compound	symmetry	system	method	remark	result	expt.
SrPb2As2	P-3m1	-	LDA	-	volume 29.2 Å³/atom	-
SnZnSbAs	Cc	-	r²SCAN + spin-orbit coupling	The undoped crystal's own electrons and holes change the coefficient by 10 μV/K or more up to 10¹⁸ per cm³ at 300 K, up to 10¹⁹ at 600 K and up to 10¹⁹ at 900 K, and the second set's often at heavier doping and lower temperature too. Those values, of which some even have their sign reversed, hang on the gap, and on giving electrons and holes the same relaxation time. r2SCAN usually makes a gap too narrow. HSE06 gives these bands a gap of 0.45 eV	undoped Seebeck coefficient (best conducting, 300 K) -82 μV/K; undoped Seebeck coefficient (best conducting, 600 K) -69 μV/K; undoped Seebeck coefficient (best conducting, 900 K) -78 μV/K; undoped Seebeck coefficient (second, 300 K) -169 μV/K; undoped Seebeck coefficient (second, 600 K) -136 μV/K; undoped Seebeck coefficient (second, 900 K) -140 μV/K	-
Sn4Cu2TiZr	P4mm	-	r2SCAN	-	interband ε2 (3 eV) 20; interband ε2 (5 eV) 11	-
Mn6MgSr8O20	P1	-	r²SCAN+U shifted to the HSE06 gap	-	refractive index at 589 nm (at 5° from b) 2.17; refractive index at 589 nm (at 34° from a) 2.19; refractive index at 589 nm (at 22° from c) 2.27	-
BiCrCl6	C2	-	r²SCAN+U+rVV10	-	Curie Weiss temperature -5.0 K	-
silicon monosulfide	C2/c	-	r²SCAN+rVV10	-	energy of formation -0.44 eV/atom	-
FeMgP	P4/nmm	-	r2SCAN	-	electrons per atom (filled shells, Fe 3d) 6.8; band centre from the Fermi level (filled shells, Fe 3d) -3.06 eV; electrons per atom (filled shells, P 3p) 4.6; band centre from the Fermi level (filled shells, P 3p) -4.33 eV	-
InHg2CsBr8	P-1	-	r²SCAN+rVV10	-	computed band gap 2.24 eV	-
I4/mcm KN3(100) on R-3m Al4C3(0001)	-	-	r²SCAN+rVV10 with HSE06 band edges	-	valence offset (film less substrate) -2.80 eV; conduction offset (film less substrate) 0.57 eV	-
Ag2YSr2	P4/mbm	gold dopant on a silver site (Au_Ag), 1 in every 12 substituted	HISS	-	density of states within about 0.4 eV of the Fermi level 0.660 states/eV per atom	-
Ca on GaAs(001)	-	-	r²SCAN with HSE06 band edges	this method failed a lab check: a barrier's change between two contacts on one III–V crystal; this method failed a lab check: a barrier's change between two nitrides or other such compounds on Si or Ge	electron barrier -0.07 eV; hole barrier 1.30 eV	Ca on GaAs: Schottky barrier for electrons = 0.56 eV (300 K, n-type, highest reported value)
Ni4Ti4Ge7	I4/mmm	-	r2SCAN	-	interband ε2 (3 eV) 16; interband ε2 (5 eV) 14	-
Ga4CO4	Cmc21	-	SevenNet-0+D3(BJ) (machine-learned potential)	-	volume 13.9 Å³/atom	-
wurtzite InP	P63mc	-4.5% biaxial strain in the (10-10) plane	PBEsol on HSE06 bands + spin-orbit coupling	-	electron mobility at 300 K (mean over directions) 678.0 cm²/(V s); electron mobility at 300 K (in the strained plane, on average) 492.3 cm²/(V s); electron mobility at 300 K (normal to the strained plane) 1050 cm²/(V s); hole mobility at 300 K (mean over directions) 281.4 cm²/(V s); hole mobility at 300 K (in the strained plane, on average) 367.4 cm²/(V s); hole mobility at 300 K (normal to the strained plane) 109.5 cm²/(V s)	unstrained InP (F-43m): hole mobility = 150 cm²/(V s) (low-field); unstrained InP (phase not stated): electron mobility = 4600 cm²/(V s) (300 K, drift mobility, purest material available)
Ti2Sm2O5S2	I4/mmm	vacant samarium site (Va_Sm), under the most favorable growth conditions for the defect	r²SCAN with HSE06 band edges	further charges may be stable	formation energy with Fermi level at valence band top (charge +1) 2.17 eV; formation energy with Fermi level at valence band top (charge -1) 4.19 eV; formation energy with Fermi level at valence band top (charge -3) 5.56 eV	-
Co2Ca2Ge2C	C2/m	-	r2SCAN	-	shear modulus 51.7 GPa; Young's modulus 128 GPa; Poisson ratio 0.24; density 5.09 g/cm³; hydrostatic bulk modulus 80.3 GPa; universal anisotropy index 0.55	-
SnTeS4(01-14) surface	P-3m1	-	r²SCAN+rVV10	-	surface energy 0.33 J/m2	-
Re7U4Si6	Im-3m	-	r2SCAN	-	shear modulus 120 GPa; Young's modulus 303 GPa	-
LuB2C	Pbam	sulfur dopant on a carbon site (S_C), 1 in every 8 substituted	MS1	doubtful: it includes the strain energy of another functional's geometry	substitution energy 1.90 eV	-
Bi2Ga4O9	Pbam	-	revPBE	-	elastic constant C33 181 GPa; elastic constant C44 55.9 GPa; elastic constant C66 63.4 GPa	-
SnLa2Te	R-3m	-	r²SCAN+rVV10	-	field gradient Vzz (La) 0.31 ×10²¹ V/m²; field gradient's asymmetry (La) 0.00; quadrupole coupling size (La) 1.53 MHz; highest NQR line (La) 0.328 MHz; field gradient Vzz (Sn) 0.67 ×10²¹ V/m²; field gradient's asymmetry (Sn) 0.00	-
germanium-I	-	complex of substitutional boron and substitutional phosphorus (B_Ge–P_Ge)	HSE06	shallow levels aren't counted	only stable charge 0 e	-
CdPd2Te6	R-3	scheme: MBD-FI, parts: layers	HSE06 without dispersion (on r²SCAN+rVV10's structures)	-	exfoliation energy in HSE06 without a dispersion term 19.1 meV/Å²	-
AgCuLa2	Pmc21	-	r2SCAN	-	elastic constant (C44) 9.5 GPa; elastic constant (C55) 21.4 GPa; elastic constant (C66) 15.3 GPa	-
CoSF	P2/m	at 600 K	r2SCAN	-	median speed (heat carriers along the worst direction) 2.0 km/s; median lifetime (heat carriers along the worst direction) 2.8 ps	-
Rb2Se2	P-62m	electrons in the conduction band	HSE06 + spin-orbit coupling	-	Seebeck coefficient at 600 K (doping 1e+18 per cm³) -584 μV/K; Seebeck coefficient at 600 K (doping 1e+19 per cm³) -388 μV/K; Seebeck coefficient at 600 K (doping 1e+20 per cm³) -209 μV/K; Seebeck coefficient at 600 K (doping 1e+21 per cm³) -92 μV/K	-
Al32Co15Hf12	P4/mmm	-	r2SCAN	-	density 7.58 g/cm³; energy above competing phases 0 meV/atom; cohesive energy 4.98 eV/atom; states at Fermi level 0.48 per eV per atom	-
In2CsSbAs(0 0 1) surface	Pmmn	-	PBEsol	-	surface energy 0.18 J/m2	-
RuCoCsF6	P-1	-	r²SCAN+U	-	Curie Weiss temperature -34 K	-
CuYF6	R-3	-	r2SCAN	-	mean on site force constant (Y) 245 N/m; mean on site force constant (Cu) 416 N/m; mean on site force constant (F) 122 N/m	-
AlBO3	C2/c	-	r2SCAN	without LO-TO splitting	top optical phonon 1444 cm-1	-
LaHBrI	R3m	-	HSE06+BSE	doubtful	binding energy of the lowest direct exciton 0.551 eV; energy of the lowest bright exciton 4.004 eV; refractive index at 589 nm with excitons 2.322	-